Al3Cu2 (#164) by DFT (r2SCAN) => superconducting Tc for a Coulomb pseudopotential of 0.10 0.00 K, superconducting Tc for a Coulomb pseudopotential of 0.16 0.00 K
Ag2Al5 (#166) by DFT (r2SCAN) => superconducting Tc for a Coulomb pseudopotential of 0.10 1.1 K, superconducting Tc for a Coulomb pseudopotential of 0.16 0.17 K
Ca2Zn3Ga (Cm) by DFT (r2SCAN) => superconducting Tc for a Coulomb pseudopotential of 0.10 0.18 K, superconducting Tc for a Coulomb pseudopotential of 0.16 0.00 K
N4Y3Zr (#65) by DFT (r2SCAN) => superconducting Tc for a Coulomb pseudopotential of 0.10 0.56 K, superconducting Tc for a Coulomb pseudopotential of 0.16 0.00 K
LaCuSn (P63/mmc) by DFT (r2SCAN) => superconducting Tc for a Coulomb pseudopotential of 0.10 0.00 K, superconducting Tc for a Coulomb pseudopotential of 0.16 0.00 K
AsSiV (#129) by DFT (r2SCAN) => superconducting Tc for a Coulomb pseudopotential of 0.10 0.00 K, superconducting Tc for a Coulomb pseudopotential of 0.16 0.00 K
Al6AuCuY2 (#99) by PBEsol + SOC => superconducting Tc for a Coulomb pseudopotential of 0.10 0.00 K, superconducting Tc for a Coulomb pseudopotential of 0.16 0.00 K
Lu4PdGa12 (Im-3m) by DFT (r2SCAN) => superconducting Tc for a Coulomb pseudopotential of 0.10 0.00 K, superconducting Tc for a Coulomb pseudopotential of 0.16 0.00 K
Au2Sc (#139) by DFT (r2SCAN) => superconducting Tc for a Coulomb pseudopotential of 0.10 0.00 K, superconducting Tc for a Coulomb pseudopotential of 0.16 0.00 K
Hf5MnZn4 (#123) by DFT (r2SCAN) => superconducting Tc for a Coulomb pseudopotential of 0.10 0.00 K, superconducting Tc for a Coulomb pseudopotential of 0.16 0.00 K
CuMg2 (#70) by DFT (r2SCAN) => superconducting Tc for a Coulomb pseudopotential of 0.10 0.00 K, superconducting Tc for a Coulomb pseudopotential of 0.16 0.00 K
BaMg2Au2 (I4/mmm) by DFT (r2SCAN) => superconducting Tc for a Coulomb pseudopotential of 0.10 0.00 K, superconducting Tc for a Coulomb pseudopotential of 0.16 0.00 K
AgPd2Pt (#65) by PBEsol + SOC => superconducting Tc for a Coulomb pseudopotential of 0.10 0.00 K, superconducting Tc for a Coulomb pseudopotential of 0.16 0.00 K
B2LaRu3 (#191) by DFT (r2SCAN) => superconducting Tc for a Coulomb pseudopotential of 0.10 4.7 K, superconducting Tc for a Coulomb pseudopotential of 0.16 2.4 K
Nb5Ni4P4 (#87) by DFT (r2SCAN) => superconducting Tc for a Coulomb pseudopotential of 0.10 0.00 K, superconducting Tc for a Coulomb pseudopotential of 0.16 0.00 K
MgPdSn (#216) by DFT (r2SCAN) => superconducting Tc for a Coulomb pseudopotential of 0.10 0.19 K, superconducting Tc for a Coulomb pseudopotential of 0.16 0.00 K
P3Ti4 (#220) by DFT (r2SCAN) => superconducting Tc for a Coulomb pseudopotential of 0.10 6.1 K, superconducting Tc for a Coulomb pseudopotential of 0.16 2.6 K